First-principles data

## Ba₃GeS₅ (#62)
r²SCAN-L results
computed Eg^dir: 2.39 eV
measured: band gap = 3.0 eV (orthorhombic, single crystal)

## C₉H₁₀Br₂O (#2)
HSE06 results
computed Eg^dir: 4.10 eV
computed SOC-corrected band gap: 4.02 eV

## MnLuF₅ (#15)
r²SCAN+U results
computed Eg^dir: 4.27 eV

## sidorenkite (sodium manganese carbonophosphate)
HSE06 results
computed Eg^dir: 4.92 eV

## Be₂MgP₂ (#164)
HSE06 results
computed Eg^dir: 3.51 eV

## NpRbS₂ (#194)
HSE06 results
computed Eg^dir: 1.40 eV

## VO2 (P1)
HSE06 results
computed Eg^dir: 1.94 eV

## Cu₂CaF₆ (#139)
HSE06 results
computed Eg^dir: 4.05 eV

## Mg₂YLiS₄ (#10)
r²SCAN results
computed Eg^dir: 2.17 eV

## PuUTl₂Se₄ (#10)
HSE06 results
computed Eg^dir: 1.37 eV

## V₃CaO₆ (#12)
HSE06 results
computed Eg^dir: 1.74 eV

## NpPbLi₂S₄ (#10)
HSE06 results
computed Eg^dir: 1.68 eV